r2SCAN+rVV10 predicts that C10H15N3O8 (space group P1) has a nearest neighbours (H–O) of 0.98 Å, a nearest neighbours (H–N) of 1.03 Å, a nearest neighbours (C–H) of 1.08 Å, a nearest neighbours (C–O) of 1.22 Å and a nearest neighbours (C–C) of 1.37 Å.